MoNb2TaTi in P2_1/m by r2SCAN => elastic stiffness constant C46 -9.1 GPa
Fe3MgSr4O12 in Im-3m by r²SCAN+U => elastic stiffness constant C11 250 GPa, elastic stiffness constant C12 86.9 GPa, elastic stiffness constant C44 97.8 GPa
Zn6Rh5Mn in Immm by r2SCAN => elastic stiffness constant C11 299 GPa, elastic stiffness constant C12 142 GPa, elastic stiffness constant C13 82.8 GPa, elastic stiffness constant C22 226 GPa, elastic stiffness constant C23 150 GPa, elastic stiffness constant C33 297 GPa
SnIn2ZnP4 in I-42m by r2SCAN => elastic stiffness constant C11 103 GPa, elastic stiffness constant C12 53.6 GPa, elastic stiffness constant C13 54.2 GPa, elastic stiffness constant C33 106 GPa, elastic stiffness constant C44 50.7 GPa, elastic stiffness constant C66 50.2 GPa
Sc3AsPO in P2_1/m by r2SCAN => elastic stiffness constant C44 44.0 GPa, elastic stiffness constant C55 44.6 GPa, elastic stiffness constant C66 75.2 GPa, elastic stiffness constant C15 -0.3 GPa, elastic stiffness constant C25 -5.0 GPa, elastic stiffness constant C35 -3.1 GPa
Ga4Sc2La3 in C2/m by r2SCAN => elastic stiffness constant C44 41.1 GPa, elastic stiffness constant C55 22.5 GPa, elastic stiffness constant C66 45.3 GPa, elastic stiffness constant C15 7.0 GPa, elastic stiffness constant C25 -2.4 GPa, elastic stiffness constant C35 -3.2 GPa
C4H8N10O2 in P-1 by r²SCAN+rVV10 => elastic stiffness constant C45 17.1 GPa, elastic stiffness constant C46 -11.2 GPa, elastic stiffness constant C56 -16.4 GPa
MnCa3N3 in P6_3/m by r2SCAN => elastic stiffness constant C11 143 GPa, elastic stiffness constant C12 62.6 GPa, elastic stiffness constant C13 47.5 GPa, elastic stiffness constant C33 191 GPa, elastic stiffness constant C44 53.8 GPa
Sr2CaO3 in Fddd by r2SCAN => elastic stiffness constant C11 185 GPa, elastic stiffness constant C12 52.0 GPa, elastic stiffness constant C13 61.3 GPa, elastic stiffness constant C22 195 GPa, elastic stiffness constant C23 53.2 GPa, elastic stiffness constant C33 182 GPa
Sr2SnO8H8 in P2_1/c by r2SCAN => elastic stiffness constant C46 2.7 GPa
Cr3TiGe2C2 in P3m1 by r2SCAN => elastic stiffness constant C11 213 GPa, elastic stiffness constant C12 40.9 GPa, elastic stiffness constant C13 47.2 GPa, elastic stiffness constant C33 244 GPa, elastic stiffness constant C44 101 GPa, elastic stiffness constant C14 -3.9 GPa
UO8H7P3 in P2_12_12_1 by r2SCAN => elastic stiffness constant C44 13.6 GPa, elastic stiffness constant C55 10.5 GPa, elastic stiffness constant C66 7.7 GPa
anti-K2NiF4-type Bi2Ca4O by r²SCAN+rVV10 => elastic stiffness constant C11 106 GPa, elastic stiffness constant C12 25.5 GPa, elastic stiffness constant C13 27.0 GPa, elastic stiffness constant C33 91.6 GPa, elastic stiffness constant C44 28.4 GPa, elastic stiffness constant C66 45.6 GPa
Mn2GeSe4 in I-42m by r²SCAN+rVV10 => elastic stiffness constant C11 44.1 GPa, elastic stiffness constant C12 18.3 GPa, elastic stiffness constant C13 34.0 GPa, elastic stiffness constant C33 53.1 GPa, elastic stiffness constant C44 23.6 GPa, elastic stiffness constant C66 13.5 GPa
TiGa4O8 in C2/m by r2SCAN => elastic stiffness constant C44 66.8 GPa, elastic stiffness constant C55 66.8 GPa, elastic stiffness constant C66 96.9 GPa, elastic stiffness constant C15 -26.2 GPa, elastic stiffness constant C25 -16.7 GPa, elastic stiffness constant C35 -15.0 GPa
AlAsO4 in I41md by r2SCAN => elastic stiffness constant C11 505 GPa, elastic stiffness constant C12 -10.5 GPa, elastic stiffness constant C13 150 GPa, elastic stiffness constant C33 546 GPa, elastic stiffness constant C44 168 GPa, elastic stiffness constant C66 72.3 GPa
Sr2CaAs2 in Ibam by r²SCAN+rVV10 => elastic stiffness constant C11 65.7 GPa, elastic stiffness constant C12 36.7 GPa, elastic stiffness constant C13 20.9 GPa, elastic stiffness constant C22 80.4 GPa, elastic stiffness constant C23 20.4 GPa, elastic stiffness constant C33 56.5 GPa
RhLaSbO6 in P312 by r2SCAN => elastic stiffness constant C11 251 GPa, elastic stiffness constant C12 133 GPa, elastic stiffness constant C13 102 GPa, elastic stiffness constant C33 169 GPa, elastic stiffness constant C44 57.2 GPa, elastic stiffness constant C15 20.2 GPa
vanadium sesquisulfide in P-1 by r2SCAN => elastic stiffness constant C24 -6.9 GPa, elastic stiffness constant C25 8.5 GPa, elastic stiffness constant C26 -3.7 GPa, elastic stiffness constant C34 -2.4 GPa, elastic stiffness constant C35 -0.5 GPa, elastic stiffness constant C36 -1.8 GPa
InNi2Sc2 in Cmmm by r2SCAN => elastic stiffness constant C11 120 GPa, elastic stiffness constant C12 87.6 GPa, elastic stiffness constant C13 87.5 GPa, elastic stiffness constant C22 176 GPa, elastic stiffness constant C23 63.0 GPa, elastic stiffness constant C33 124 GPa
Y2VNi9 in P4/mmm by r2SCAN => elastic stiffness constant C11 236 GPa, elastic stiffness constant C12 110 GPa, elastic stiffness constant C13 118 GPa, elastic stiffness constant C33 231 GPa, elastic stiffness constant C44 80.8 GPa, elastic stiffness constant C66 88.0 GPa
CrFeSe4 in C2/m by r²SCAN+rVV10 => elastic stiffness constant C11 34.4 GPa, elastic stiffness constant C12 33.2 GPa, elastic stiffness constant C13 28.8 GPa, elastic stiffness constant C22 113 GPa, elastic stiffness constant C23 19.3 GPa, elastic stiffness constant C33 87.5 GPa
InRh6Ti5 in P2/m by r2SCAN => elastic stiffness constant C46 12.9 GPa
ZrCu2SeS2 in C2/m by r2SCAN => elastic stiffness constant C11 128 GPa, elastic stiffness constant C12 43.5 GPa, elastic stiffness constant C13 43.9 GPa, elastic stiffness constant C22 127 GPa, elastic stiffness constant C23 40.7 GPa, elastic stiffness constant C33 81.3 GPa